DFT results

Task: estimate the SCAN+rVV10 result for MgPo (space group F-43m).
Answer: unit-cell volume (Z = 4) 288.8 Å³

Task: estimate the r2SCAN result for TaVO5 (space group P4/n, tetragonal).
Answer: unit-cell volume (14 atoms) 181.7 Å³ and volume per atom 12.98 Å³

Task: estimate the PBEsol result for Zr2SO (space group P-6m2, hexagonal).
Answer: unit-cell volume (Z = 1) 58.22 Å³

Q: What does MACE-MPA-0 (machine-learned potential) give for TiVAs (space group P4/nmm)?
A: The unit-cell volume is 92.45 Å³, the number of formula units Z is 2 and the volume per atom is 15.41 Å³.

Task: estimate the r2SCAN result for SrB2O4 (space group Pbcn, orthorhombic).
Answer: unit-cell volume 343.8 Å³ and number of atoms in the cell 28

Task: estimate the HSE06 result for Pb7S5Se2 (space group P-1, triclinic).
Answer: unit-cell volume (14 atoms) 383.0 Å³

Task: estimate the rev-vdW-DF2 result for Bi2GeTe4 (space group R3m, rhombohedral).
Answer: unit-cell volume (hexagonal axes) 685.6 Å³ and number of formula units Z 3

Q: What does PBE give for CuCrS2 (space group P-3m1, trigonal)?
A: The unit-cell volume is 60.64 Å³ and the number of atoms in the cell is 4.

Task: estimate the r²SCAN+rVV10 result for Li3Mg5PbSb3 (space group R3m, rhombohedral).
Answer: unit-cell volume (hexagonal axes) 889.2 Å³ and number of formula units Z 3

Task: estimate the r²SCAN+rVV10 result for hexagonal MnNiSi.
Answer: unit-cell volume (6 atoms) 70.74 Å³

Q: What does r2SCAN give for NbCoAl (space group P-62m)?
A: The unit-cell volume (9 atoms) is 127.7 Å³ and the volume per atom is 14.19 Å³.

Task: estimate the PBEsol result for Ta3Ru3P2 (space group Pm, monoclinic).
Answer: unit-cell volume 119.8 Å³ and number of formula units Z 1

Task: estimate the PET-OMat-S (machine-learned potential) result for hexagonal BaVSe3.
Answer: unit-cell volume (Z = 2) 256.5 Å³

Q: What does MACE-MPA-0 (machine-learned potential) give for Sr2TiHfO6 (space group P4/mmm, tetragonal)?
A: The unit-cell volume is 132.8 Å³ and the number of formula units Z is 1.

Task: estimate the MACE-MPA-0 (machine-learned potential) result for MnIr5Al4 (space group P4/mmm).
Answer: unit-cell volume 137.3 Å³ and number of atoms in the cell 10

Task: estimate the PBEsol result for WMoCo6 (space group P-6m2).
Answer: unit-cell volume 88.75 Å³ and number of formula units Z 1